[r2SCAN] Cd3STe2 (Cm, No. 8): unit cell volume (Z = 4) = 761.4 Å³
[r2SCAN] Ti2VSb (P4_2/mmc, No. 131): unit-cell volume = 135.6 Å³, number of atoms in the cell = 8
[MACE-MPA-0 (machine-learned potential)] strontium carbonate (R32, No. 155): volume of the conventional unit cell (hexagonal axes, 15 atoms) = 222.6 Å³
[PBE] BaLa2NiO5 (P4/mbm, No. 127): cell volume (Z = 2) = 272.7 Å³, volume per atom = 15.15 Å³